First-principles data

Q: What does r²SCAN+rVV10 give for Pd2Te3 (R-3c, no. 167)?
A: The lightness (L*) is 83, the CIE a* is -3, the CIELAB b* is -2 and the C*ab is 3.

Q: What does DFT (r2SCAN) give for LaPt2Zn (Pmmn, no. 59)?
A: The ε2 at 3 eV excluding the intraband (Drude) term is 13 and the ε2 at 5 eV excluding the intraband (Drude) term is 6.9.